Simulation summary

crystal	space group	functional	remark	result
NaInF4	P2/c	HSE06	-	unit cell volume 174.0 Å³; number of formula units Z 2
Co4Fe4MnSi4V3	P-43m	PET-OMat-S (machine-learned potential)	-	unit-cell volume (Z = 1) 178.9 Å³
Pb2STe	P4/mmm	MACE-MPA-0 (machine-learned potential)	-	unit cell volume (4 atoms) 127.0 Å³; volume per atom 31.76 Å³
scheelite-type CaMoO4	I4_1/a	r2SCAN+rVV10	-	conventional cell volume (24 atoms) 306.0 Å³; volume per atom 12.75 Å³
GeSe	P6_3/mmc	HSE12s	-	cell volume 89.92 Å³; number of atoms in the cell 4
WCo5P3	Amm2	r2SCAN	-	volume of the conventional unit cell 200.7 Å³; number of formula units Z 2
CaMnO2	P4/mmm	TPSS	not the ground state	unit cell volume 48.06 Å³; number of formula units Z 1
Al2GaPSb2	Cm	BLYP+D3	-	conventional cell volume 328.2 Å³; number of formula units Z 2; volume per atom 27.35 Å³
Ba3YZn4	P4/mmm	PBEsol	-	volume of the conventional unit cell (Z = 1) 229.5 Å³; volume per atom 28.69 Å³
W4Ag	I4/mmm	rev-vdW-DF2	-	unit cell volume 161.6 Å³; number of atoms in the cell 10
AgAuCl3Cs	Ama2	r2SCAN	-	cell volume V (Z = 4) 741.6 Å³; volume per atom 30.90 Å³
MoTa	Cmmm	LDA	-	unit cell volume 64.10 Å³; number of formula units Z 2; volume per atom 16.02 Å³
CdSnSi2O7	C2	SevenNet-0 (machine-learned potential)	-	unit cell volume 272.8 Å³; number of atoms in the cell 22
GaIrY	Pnma	r2SCAN	-	unit cell volume (Z = 4) 227.4 Å³; volume per atom 18.95 Å³
Al2CaNi3	P6/mmm	r2SCAN+rVV10	-	volume of the conventional unit cell 266.0 Å³; number of formula units Z 3
Na4Ni3Pd3	Cm	r2SCAN	doubtful	volume of the conventional unit cell 376.9 Å³; number of atoms in the cell 20